Computed values

- Y$_3$Cu$_2$Al(110) surface [No. 123], 9.7 Å thick film: LDA work function 3.56 eV
- ScMnFeC$_2$ [No. 119]: r2SCAN mean spins with what they induce (Mn) 1.86 μB, mean spins with what they induce (Fe) 0.81 μB
- Ba$_2$ZnAsN [No. 11]: HSE06 + SOC undoped Seebeck coefficient (900 K) 280 μV/K
- ordered Ta$_{0.25}$Nb$_{0.75}$Mo [No. 47], V$_\text{Mo}$ (q = 0) defect (next to 6 Nb and 2 Ta), supercell of 32 atoms: PBEsol density of states within about 0.4 eV of the Fermi level 0.779 states/eV per atom
- W$_6$Mo [No. 148]: r2SCAN elastic constant (C15) 12.4 GPa
- Ta$_2$VS$_6$ [No. 8]: r2SCAN mean spins with what they induce (V) 2.75 μB
- Fr$_2$GeP$_2$ [No. 72]: r2SCAN+rVV10 mean Bader charge (Fr) 0.75 e, mean Bader charge (Ge) 0.65 e, mean Bader charge (P) -1.07 e
- RbThReN$_4$ [No. 11]: r2SCAN electron density of states mass 1.5 m_e, effective density of conduction states at 300 K 4.7e+19 per cm³, distance to the next conduction band 0.28 eV, hole mass 6.0 m_e, hole density of states mass 15 m_e, effective density of valence states at 300 K 1.4e+21 per cm³
- Cu7Si [Fm-3m]: r2SCAN elastic constant (C11) 201 GPa, elastic constant (C12) 151 GPa, elastic constant (C44) 92.2 GPa
- BiGa$_7$Se$_{20}$ [No. 8]: rev-vdW-DF2 formation energy -0.34 eV/atom
- Ca$_2$MgMoO$_6$ [No. 14]: r2SCAN energy above hull 0.0 meV/atom, cohesive energy 5.75 eV/atom, density 4.28 g/cm³
- SrSc$_2$S$_4$ [No. 62], Cl$_\text{S}$ defect, direct coordinates 0.38 0.25 0.53, Wyckoff symbol 4c: r2SCAN with HSE06 band edges transition level above valence band (+1/0) 2.30 eV, transition level below conduction band (+1/0) 0.03 eV
- Fe7Ni2 [P-3m1]: r2SCAN width of the hyperbolic range of photon energy 0.00 eV, chroma C* 4, lightness L* 81, redness a* 1, yellowness b* 4, least plasma energy over polarisations 6.45 eV
- PrTi2Al20 [Fd-3m]: r2SCAN nearest neighbours (Ti–Al) 2.59 Å, nearest neighbours (Al–Al) 2.72 Å, nearest neighbours (Pr–Al) 3.17 Å
- Na$_5$Dy$_4$Si$_4$O$_{16}$F [No. 82]: r2SCAN electron mass (in the ab plane) 0.50 m_e, electron mass (along c) 0.54 m_e
- TlI3 [R-3m]: HSE06 calculated band gap 1.34 eV
- Mn$_2$CrSe$_6$ [No. 12], evaluated at temperature T = 300 K: r2SCAN+rVV10 (remark: metallic, and in good metals electrons carry most of the heat; the lattice part leaves out scattering by electrons, so may be too high) lattice thermal conductivity 12 W/(m K), isotopically pure lattice thermal conductivity 13 W/(m K), lattice thermal conductivity in 100 nm grains 7.5 W/(m K), lattice thermal diffusivity 6.8 mm²/s, isochoric heat capacity 1.83 MJ/(m³ K), heat capacity weighted anharmonic linewidth percent of frequency 0.62
- CaYAg$_{10}$ [No. 47]: r2SCAN interband ε2 (0.5 eV) 67, interband ε2 (0.75 eV) 41, interband ε2 (1 eV) 27, interband ε2 (1.25 eV) 19, interband ε2 (1.5 eV) 13, interband ε2 (2 eV) 6.1
- NaMg$_5$Cr$_4$Si$_5$O$_{20}$(AsO$_4$) [No. 120]: r2SCAN+U magnetic moment 0.00 μB/atom
- Cs$_3$Re$_2$NCl$_{10}$ [No. 139]: r2SCAN+rVV10 electron effective mass 4.90 m_e
- CsCuThTe$_3$ [No. 63]: HSE06 calculated band gap 1.71 eV
- CaTiTeO$_6$ [No. 163]: r2SCAN mean phonon frequency (Ca) 194 cm-1, mean phonon frequency (Ti) 310 cm-1, mean phonon frequency (Te) 248 cm-1, mean phonon frequency (O) 461 cm-1
- NaPmPt$_4$ [No. 216]: r2SCAN formation energy -0.92 eV/atom
- Cu$_3$ScO$_3$ [No. 13], without spin polarization: r2SCAN formation energy -1.64 eV/atom
- Ba2PdP3 [P21/c]: r2SCAN+rVV10 elastic constant (C44) 30.5 GPa, elastic constant (C55) 26.3 GPa, elastic constant (C66) 31.7 GPa, elastic constant (C15) -1.1 GPa, elastic constant (C25) -11.3 GPa, elastic constant (C35) -3.5 GPa
- Cs$_2$NdTbS$_4$ [No. 164]: r2SCAN+rVV10 electron density of states mass 1.3 m_e, effective density of conduction states at 300 K 3.6e+19 per cm³, distance to the next conduction band 0.34 eV, hole mass 1.5 m_e, hole density of states mass 3.9 m_e, effective density of valence states at 300 K 1.9e+20 per cm³
- Na$_4$AgF$_5$ [No. 71], O$_\text{F}$ defect, 2d position, fractional coordinates 0.5, 0, 0.5, optimal growth conditions for forming this defect: r2SCAN with HSE06 band edges (remark: further charges may be stable) formation energy with Fermi level in mid gap 1.64 eV
- antiperovskite FeCo$_3$N: rMGGAC (remark: doubtful) magnetic moment 0.21 μB/atom
- Cu$_3$MnSe$_2$S$_2$ [No. 5]: r2SCAN states at the Fermi level 0.53 per eV per atom
- RbSbO$_2$ [No. 15]: r2SCAN electron Frohlich coupling 3.51, electron polaron binding 153 meV, electron polaron mass 2.4 m_e, hole Frohlich coupling 6.98, mean longitudinal polar phonon 41 meV
- NaC [No. 142]: G0W0+BSE binding energy of the lowest direct exciton 1.542 eV, energy of the lowest bright exciton 5.418 eV, refractive index at 589 nm with excitons 1.625
- Zn$_2$InGaO$_5$ [No. 8]: r2SCAN shifted to the HSE06 gap refractive index at 589 nm (nearly perpendicular to the ab plane) 1.98, refractive index at 589 nm (along b) 1.99, refractive index at 589 nm (at 3° from a) 2.00